Calculated properties

* GaNaGe (space group P6_3/mmc, hexagonal): DFT-HSE06 theoretical energy band gap 0.71 eV
* Ta2AlLuO8 (space group P2/m, monoclinic), in the unit cell of ScAlTa2O8: DFT-HSE06 theoretical energy band gap 3.99 eV
* K2RbFrOI2 (space group I4mm, tetragonal): DSH theoretical energy band gap 4.27 eV
* C9H10NO9Sm (space group P-1, triclinic): DFT-HSE06 (remark: 4f levels left out) theoretical energy band gap 3.74 eV
* Rb2CrPu3O12 (space group C2/m): DFT-r2SCAN theoretical energy band gap 0.54 eV
* IBr3 (space group P-1), at 3 GPa: HSE06+D3 theoretical energy band gap 1.85 eV
* ReWON3H2 (space group Pm, monoclinic): r2SCAN+rVV10 theoretical energy band gap 0.79 eV
* NaGaTe2O6 (space group Pbca, orthorhombic): DFT-HSE06 theoretical energy band gap 4.36 eV
* zinc blende ZnPo: HSE06+D3 theoretical energy band gap 0.62 eV
* chalcopyrite cadmium germanium phosphide (space group I-42d, tetragonal), -3% equibiaxial strain in (110), other strain components zero: rMGGAC theoretical energy band gap 1.68 eV; vs measured: unstrained CdGeP2 (chalcopyrite, I-42d): band gap = 1.8 eV (298 K)
* Mg3Ni2Cu (space group Cmmm): PBEsol+DMFT theoretical energy band gap 0.00 eV
* UTl3F8 (space group I4/mmm, tetragonal): DFT-HSE06 theoretical energy band gap 2.93 eV